{"compound": "bcc Mo", "method": "PBEsol", "volume of the conventional unit cell (2 atoms) [Å³]": 30.71, "volume per atom [Å³]": 15.35}
{"compound": "monoclinic indium aluminum oxide InAlO3", "space_group": "No. 8", "method": "LDA", "volume of the conventional unit cell [Å³]": 215.5, "number of atoms in the cell": 20}
{"compound": "monoclinic Al2TeSe2", "space_group": "No. 9", "method": "r2SCAN", "unit cell volume [Å³]": 551.0, "number of atoms in the cell": 20}
{"compound": "cubic perovskite BaRuO3", "space_group": "No. 221", "method": "r2SCAN", "conventional cell volume (5 atoms) [Å³]": 64.70}
{"compound": "tetragonal intermetallic Hf2TcIr", "space_group": "No. 123", "method": "r2SCAN", "volume of the unit cell [Å³]": 68.88, "number of formula units Z": 1, "volume per atom [Å³]": 17.22}
{"compound": "trigonal cesium hafnium nitride CsHf8N11", "space_group": "No. 164", "method": "r2SCAN", "volume of the unit cell [Å³]": 380.2, "number of formula units Z": 1}
{"compound": "orthorhombic zirconium tantalum nitride Zr3TaN4", "space_group": "No. 25", "method": "vdW-DF-C09", "unit cell volume [Å³]": 92.14, "number of atoms in the cell": 8}
{"compound": "rhombohedral platinum nickel telluride PtNiTe2", "space_group": "No. 160", "method": "MACE-MPA-0 (machine-learned potential)", "unit cell volume (hexagonal axes, 12 atoms) [Å³]": 269.3}